{"compound": "YNiSi3", "space_group": "Cmmm, No. 65", "method": "r2SCAN", "unit cell volume [Å³]": 325.0, "number of atoms in the cell": 20}
{"compound": "MgPb", "space_group": "R-3m", "method": "PBE", "cell volume (hexagonal axes) [Å³]": 160.8, "number of atoms in the cell": 6}
{"compound": "Tm5Ru2", "space_group": "C2/c, No. 15", "method": "r2SCAN", "cell volume [Å³]": 677.9, "number of atoms in the cell": 28, "volume per atom [Å³]": 24.21}
{"compound": "half-Heusler zirconium nickel tin", "space_group": "F-43m, No. 216", "method": "r2SCAN", "cell volume V (12 atoms) [Å³]": 228.6, "volume per atom [Å³]": 19.05}
{"compound": "RuWO4", "space_group": "P21212, No. 18", "method": "r2SCAN+U", "unit cell volume [Å³]": 126.0, "number of atoms in the cell": 12}
{"compound": "MnAu4", "space_group": "Pnma, No. 62", "method": "PBE", "cell volume (Z = 4) [Å³]": 347.6, "volume per atom [Å³]": 17.38}
{"compound": "BaFe2S3", "space_group": "Cmcm", "method": "PBE", "remark": "doubtful", "conventional cell volume (Z = 4) [Å³]": 480.5}
{"compound": "GeSi3O8", "space_group": "C2/m, No. 12", "method": "LDA", "unit cell volume [Å³]": 194.0, "number of formula units Z": 2}